formula & method & remark & static dielectric constant \\
\hline
Al$_{0.66}$Hf$_{0.28}$Si$_{0.06}$O$_{x}$N$_{y}$ glass (N/(N+O) = 0.18) & r2SCAN & a learned potential made the glass & 11.890 \\
Si$_{0.75}$Mg$_{0.25}$O$_{1.75}$ glass & r2SCAN & a learned potential made the glass & 5.340 \\